Q: What does GGA-PBE give for MnGe2 (space group I4/mcm)?
A: The volume of the conventional unit cell is 177.6 Å³ and the number of atoms in the cell is 12.

Task: estimate the GGA-PBEsol result for Ru2RhAl3 (space group P-3m1).
Answer: volume of the conventional unit cell (Z = 1) 78.78 Å³

Task: estimate the PBEsol+D3(BJ) result for ordered Mg0.5Cd0.25Hg0.25Te (space group Pm).
Answer: volume of the conventional unit cell (8 atoms) 250.8 Å³ and volume per atom 31.36 Å³

Q: What does HSE give for GaN (space group R-3)?
A: The volume of the conventional unit cell (hexagonal axes, 36 atoms) is 466.6 Å³.

Task: estimate the r²SCAN result for SrLa2Mn6Ge6 (space group I4/mmm).
Answer: volume of the conventional unit cell (30 atoms) 597.3 Å³

Task: estimate the SevenNet-0 (machine-learned potential) result for Sr2SnNbO6 (space group Pmm2) (remark: doubtful).
Answer: volume of the conventional unit cell (Z = 1) 139.5 Å³ and volume per atom 13.95 Å³

Q: What does MACE-MPA-0+D3(BJ) (machine-learned potential) give for ordered YInAl0.5Ga0.5N3 (space group Pm)?
A: The volume of the conventional unit cell (12 atoms) is 143.3 Å³.

Q: What does r2SCAN+rVV10 give for AcRh3B (space group Pm-3m)?
A: The volume of the conventional unit cell is 79.75 Å³, the number of formula units Z is 1 and the volume per atom is 15.95 Å³.

Task: estimate the PET-OMat-S (machine-learned potential) result for CrV8 (space group I4/mmm).
Answer: volume of the conventional unit cell (Z = 2) 237.7 Å³ and volume per atom 13.21 Å³

Task: estimate the r²SCAN result for AlGaBN3 (space group Cc).
Answer: volume of the conventional unit cell 246.5 Å³ and number of formula units Z 4

Q: What does rev-vdW-DF2 give for Pt2NbSe4Te2 (space group Cm)?
A: The volume of the conventional unit cell is 418.2 Å³, the number of atoms in the cell is 18 and the volume per atom is 23.23 Å³.

Q: What does r²SCAN give for WZr2C3 (space group C2/m)?
A: The volume of the conventional unit cell (Z = 4) is 286.6 Å³.

Task: estimate the PET-MAD-S 1.6 (machine-learned potential) result for RbNCO (space group R3m).
Answer: volume of the conventional unit cell (hexagonal axes, Z = 3) 275.7 Å³

Q: What does r²SCAN give for K2GaF5 (space group C2/m)?
A: The volume of the conventional unit cell (Z = 4) is 464.6 Å³ and the volume per atom is 14.52 Å³.

Q: What does r2SCAN+rVV10 give for CuRbSiS3 (space group C2/c)?
A: The volume of the conventional unit cell (Z = 16) is 2133 Å³.

Task: estimate the PET-OMAD-S (machine-learned potential) result for GeTe3 (space group P4/mmm).
Answer: volume of the conventional unit cell 115.0 Å³ and number of formula units Z 1

Task: estimate the r²SCAN result for HoCe3Na4S8 (space group R-3m).
Answer: volume of the conventional unit cell (hexagonal axes) 1165 Å³, number of atoms in the cell 48 and volume per atom 24.27 Å³

Task: estimate the GGA-PBEsol result for Al5CoTi (space group P4/mmm).
Answer: volume of the conventional unit cell 104.9 Å³ and number of atoms in the cell 7

Q: What does r2SCAN+U give for CoIrO4 (space group Cmmm)?
A: The volume of the conventional unit cell (Z = 2) is 125.0 Å³.

Q: What does PET-OMAD-S (machine-learned potential) give for CuGaSeTe (space group P4/mmm)?
A: The volume of the conventional unit cell (Z = 1) is 79.69 Å³.

Q: What does r²SCAN give for TaThN3 (space group R-3c)?
A: The volume of the conventional unit cell (hexagonal axes) is 393.0 Å³ and the number of atoms in the cell is 30.

Task: estimate the PET-OMat-S (machine-learned potential) result for Au2CuSn (space group P3m1).
Answer: volume of the conventional unit cell (4 atoms) 76.30 Å³

Task: estimate the r²SCAN result for VLiK2O4 (space group C2/m).
Answer: volume of the conventional unit cell (Z = 4) 480.6 Å³

Q: What does GGA-PBEsol give for SnSiO4 (space group C2)?
A: The volume of the conventional unit cell is 435.5 Å³, the number of formula units Z is 4 and the volume per atom is 18.15 Å³.

Task: estimate the r²SCAN result for rhombohedral ZrPbO3 (space group R3m).
Answer: volume of the conventional unit cell (hexagonal axes) 221.1 Å³ and number of formula units Z 3

Task: estimate the non-SCC DFTB (tight binding) result for alpha-cristobalite SiO2 (space group P41212).
Answer: volume of the conventional unit cell (Z = 4) 162.2 Å³

Task: estimate the DFT-LDA result for Sn2S3Se (space group P3m1).
Answer: volume of the conventional unit cell (6 atoms) 130.7 Å³ and volume per atom 21.78 Å³

Task: estimate the r²SCAN result for Zr3TiGe2 (space group Fmm2).
Answer: volume of the conventional unit cell 458.7 Å³ and number of formula units Z 4

Task: estimate the SOGGA result for Ga4As2BiP (space group I-4).
Answer: volume of the conventional unit cell (Z = 2) 378.0 Å³ and volume per atom 23.63 Å³

Q: What does PET-MAD-S 1.6+D3(BJ) (machine-learned potential) give for Bi3SbSe3Te3 (space group Cm)?
A: The volume of the conventional unit cell (20 atoms) is 626.3 Å³.

Task: estimate the GGA-PBEsol result for Hg2ZnMgSeTe3 (space group Pm).
Answer: volume of the conventional unit cell 246.0 Å³ and number of formula units Z 1

Q: What does r2SCAN+rVV10 give for CdSc6Te2 (space group P-62m)?
A: The volume of the conventional unit cell (9 atoms) is 205.1 Å³.